Simulation summary

1. Ra3Sc2S6 in I4/mmm: r2SCAN+rVV10 shifted to the HSE06 gap refractive index at 589 nm (E ⊥ c) 2.45, refractive index at 589 nm for light polarized along c 2.35
2. BaInBi in P3m1: r2SCAN shifted to the HSE06 gap + SOC refractive index at 589 nm (E ⊥ c) 3.82, refractive index at 589 nm for light polarized along c 3.37
3. PrMo2SbO9 in C2/c: r2SCAN shifted to the HSE06 gap refractive index along the b axis at 589 nm 2.04, refractive index at 589 nm at 60° to the c axis 2.05, refractive index at 589 nm for light polarized at 26° to a 2.08
4. AgCrF6 in P-1: r2SCAN+U shifted to the HSE06 gap n (λ = 589 nm, E at 54° to b) 1.98, refractive index at 589 nm at 39° to the c axis 2.11, refractive index at 589 nm for light polarized at 50° to a 2.27
5. NaOsO4 in I41/a: r2SCAN shifted to the HSE06 gap refractive index at 589 nm (E ⊥ c) 1.90, refractive index at 589 nm for light polarized along c 2.41
6. HoICl2 in C2/m: r2SCAN+rVV10 shifted to the HSE06 gap refractive index at 589 nm at 38° to the c axis 1.85, refractive index at 589 nm for light polarized at 49° to a 1.95, refractive index along the b axis at 589 nm 1.96
7. Y(NO3)3 in P21/c: r2SCAN+rVV10 shifted to the HSE06 gap refractive index along the b axis at 589 nm 1.67, refractive index at 589 nm for light polarized at 36° to a 1.69, refractive index at 589 nm at 39° to the c axis 1.80
8. Li2DySbS4 in P2/m: r2SCAN shifted to the HSE06 gap refractive index (589 nm, nearly ⊥ bc plane) 2.92, refractive index along the b axis at 589 nm 3.19, refractive index at 589 nm at 7° to the c axis 3.21
9. CuFeTeO6 in P42nm: r2SCAN+U shifted to the HSE06 gap refractive index at 589 nm (E ⊥ c) 2.88, refractive index at 589 nm for light polarized along c 3.42
10. Rb2PdWS4 in Fddd: r2SCAN+rVV10 shifted to the HSE06 gap a-axis refractive index at 589 nm 3.24, refractive index along the b axis at 589 nm 3.00, refractive index at 589 nm for light polarized along c 2.88
11. La(CN2)Br in P21/m: r2SCAN shifted to the HSE06 gap refractive index along the b axis at 589 nm 2.02, principal refractive index at 589 nm (axis nearly normal to the ab plane) 2.05, refractive index at 589 nm for light polarized at 9° to a 2.50
12. BaYAuS3 in Cmcm: r2SCAN shifted to the HSE06 gap a-axis refractive index at 589 nm 2.72, refractive index along the b axis at 589 nm 2.64, refractive index at 589 nm for light polarized along c 2.73
13. K3Mn2Br3Cl4 in Immm: r2SCAN+U+rVV10 shifted to the HSE06 gap a-axis refractive index at 589 nm 1.75, refractive index along the b axis at 589 nm 1.79, refractive index at 589 nm for light polarized along c 1.77
14. RbSrPuCl6 in P-31c: r2SCAN+rVV10 shifted to the HSE06 gap refractive index at 589 nm (E ⊥ c) 1.60, refractive index at 589 nm for light polarized along c 1.57
15. Mo3N2Cl11 in Pca21: r2SCAN+U+rVV10 shifted to the HSE06 gap a-axis refractive index at 589 nm 2.55, refractive index along the b axis at 589 nm 2.62, refractive index at 589 nm for light polarized along c 2.62
16. CuZrNS in R-3m: r2SCAN shifted to the HSE06 gap refractive index at 589 nm (E ⊥ c) 3.05, refractive index at 589 nm for light polarized along c 3.21